Simulation summary

r2SCAN meta-GGA predicts that CaMgAg (Pnma) (remark: metallic, and in good metals electrons carry most of the heat) has a Wiedemann–Franz estimate of κ<sub>e</sub> at room temperature of 60 W/(m·K), a bulk modulus divided by modulus of rigidity of 2.49, a longitudinal sound velocity v<sub>L</sub> of 4.09 km s⁻¹, a S-wave velocity V<sub>S</sub> of 2.09 km s⁻¹, an average elastic wave velocity v<sub>m</sub> of 2.34 km s⁻¹, a Debye temperature of 239 K and a minimum lattice thermal conductivity of 0.54 W/(m·K).
HSE06 hybrid DFT gives the Sb<sub>S</sub> defect in CdAl<sub>4</sub>Sb<sub>4</sub>S (R3m) an ε(−/0) − E<sub>v</sub> of 0.05 eV and an E<sub>c</sub> − ε(−/0) of 1.29 eV.
r2SCAN meta-GGA predicts that YSc5S6 (C2/m) has a real part ε<sub>1</sub> of the complex permittivity for 633 nm light of -6.0 and an imaginary part of the dielectric function at 633 nm of 2.1.
HISS predicts that AuCd<sub>2</sub>InSe<sub>4</sub> (Cm) (remark: doubtful) has an orientationally averaged effective hole mass (harmonic average) of 0.306 m₀.
r2SCAN meta-GGA predicts that the (11-20) surface of AuSiP (R3m) (ending in AuSiP over AuSiP) has a surface energy per unit area of 0.88 J/m2.
r2SCAN meta-GGA predicts that Ti8PdAu3 (P4/mmm) has a density of states at the Fermi level of 0.53 per eV per atom.
r2SCAN meta-GGA gives amorphous Ni60Nb31Mo9 (remark: a learned potential made the glass) a Kubo–Greenwood electrical resistivity at room temperature of 145 micro-ohm cm.
r²SCAN+U gives Ag<sub>2</sub>CuF<sub>6</sub> (P2<sub>1</sub>/c) a V/N of 13.7 Å^3/atom.
r2SCAN meta-GGA predicts that Sr2MgZn2 (P4/mbm) has an average Bader charge of Sr of 1.26 e, an average Bader charge of Mg of 0.10 e and an average Bader charge of Zn of -1.32 e.
r²SCAN with HSE06 band edges predicts that a Mn<sub>2</sub>Ga<sub>5</sub> contact to 6H-SiC(0001) (remark: this method failed its lab check) has a Schottky barrier to the conduction band of 0.97 eV and a Schottky barrier to the valence band of 1.94 eV.
r2SCAN meta-GGA predicts that La<sub>2</sub>Ni<sub>4</sub>AlGe<sub>3</sub> (P-4m2) has a modulus of rigidity (G) of 46.2 GPa, a Young modulus of 123 GPa, a negative ratio of transverse to axial strain of 0.33, a ρ of 7.35 g/cc, a bulk modulus B of 118 GPa and a universal anisotropy index A^U of 0.59.
r²SCAN+rVV10 predicts that Sb<sub>4</sub>Te<sub>3</sub> (P-3m1) has a ρ of 6.41 g/cc, an energy relative to competing phases of 3 meV/atom, a cohesive energy per atom of 2.76 eV per atom and a N(E<sub>F</sub>) of 0.04 per eV per atom.
r2SCAN meta-GGA gives LaIr<sub>2</sub>O<sub>6</sub> (P-31m) a modulus of the oxygen nuclear quadrupole coupling e²Qq/h of 3.90 MHz and a highest O NQR frequency of 1.05 MHz.
r2SCAN meta-GGA predicts that Rh<sub>4</sub>ZnAl<sub>5</sub> (P4/mmm) has a real part ε<sub>1</sub> of the complex permittivity for 633 nm light of -3.1 and an imaginary part of the dielectric function at 633 nm of 19.
r²SCAN+U predicts that Rb2UCl5 (Pnma) has a m<sub>e</sub>* along a of 20 m₀ and an electron effective mass along the b axis of 43 m₀.
r2SCAN meta-GGA gives Ta8Ni (I4/mmm) a shortest Ta–Ni bond length of 2.78 Å and a distance between nearest tantalum atoms of 2.80 Å.
r2SCAN meta-GGA predicts that Ag<sub>3</sub>Zn<sub>2</sub>Ga<sub>2</sub> (C2/m) has an elastic modulus c<sub>46</sub> of 3.5 GPa.
r²SCAN+U shifted to the HSE06 gap predicts that Li4FeSnO6 (C2) has a RI (long-wavelength limit) of 2.18, an electronic part of the relative permittivity (ε<sub>el</sub>) of 4.75, a refractive index at a wavelength of 589 nm of 2.12, a double refraction at long wavelengths of 0.221, a 589 nm birefringence of 0.746 and a photon energy at which the direct absorption coefficient reaches 1 μm⁻¹ of 1.74 eV.
r2SCAN meta-GGA predicts that Hf<sub>2</sub>Ta<sub>4</sub>Ge<sub>3</sub>C<sub>3</sub> (C2/c) has a density of states at the Fermi level of 0.45 per eV per atom.
GGA-PBEsol predicts that Sr<sub>2</sub>MnO<sub>2</sub>Cl<sub>2</sub> (I4/mmm) (uniaxially strained by +0.8% along [001]) has a lowest ω<sub>opt</sub>(Γ) (< 0 if imaginary) of 84.99 cm⁻¹.
PBEsol+DMFT gives Ti<sub>2</sub>CoCu (P4mm) a largest persistent d-electron local moment in the paramagnet of 0.494 μB, a largest instantaneous d-shell magnetic moment of 1.669 μB and a quasiparticle mass renormalisation of 1.541.
r2SCAN meta-GGA predicts that Mg<sub>2</sub>Ag<sub>5</sub>Au<sub>5</sub> (C2/m) has an unscreened free-carrier plasma energy ħω_p of 6.93 eV, a minimum principal-axis bare plasma energy ħω_p,min of 6.69 eV, a LSPR quality factor −ε′/ε″ (λ = 633 nm) of 3.2, a fraction of incident sunlight absorbed by an opaque specimen of 18 %, a visible light transmittance of a 10 nm film of 48 % and a hyperbolic bandwidth of 0.00 eV.
r2SCAN meta-GGA predicts that Cs<sub>2</sub>KNpF<sub>6</sub> (R-3m) has a cohesive energy per atom of 4.58 eV per atom, a ρ of 4.78 g/cc and a SOC-corrected formation energy of -3.372 eV per atom.
r2SCAN meta-GGA gives the Au<sub>Ni</sub> defect in NiWO<sub>4</sub> (P2/c) (1/4 substitution) (remark: not the ground state) a cell parameter a of 4.655 Å, a b-axis length of 5.779 Å, a lattice constant c of 4.950 Å, a mean distance between the dopant and its 6 nearest neighbours of 2.219 Å and a per-atom volume change ΔV/V<sub>0</sub> of 4.666 %.